DyMo$_4$Fe$_8$ (I4/mmm) by DFT-r2SCAN => E(lowest collinear) − E(spin spiral) 0.0 meV per magnetic atom, spin-spiral rotation angle per unit length 0 ° per nm, spin-spiral turn angle between the closest neighbors that turn, measured from collinear alignment 0.00 deg
Ti$_5$FeSb$_3$ (P6$_3$/mcm) by DFT-r2SCAN => E(lowest collinear) − E(spin spiral) 0.0 meV per magnetic atom, spin-spiral rotation angle per unit length 0 ° per nm, spin-spiral turn angle between the closest neighbors that turn, measured from collinear alignment 0.00 deg